Simulation summary

| crystal | symmetry | theory | conduction-band effective mass along the lightest axis [m_0] | maximum electron effective mass m*e,max over all directions [m_0] | DOS effective mass md* of the conduction band [m_0] | 300 K effective density of conduction-band states NC [cm^-3] | hole effective mass [m_0] | minimum hole effective mass over all directions [m_0] |
|---|---|---|---|---|---|---|---|---|
| Sr3TaO6 | P21/c | HSE06 hybrid DFT | 0.39 | 1.4 | 0.41 | 6.7e+18 | 2.1 | 1.4 |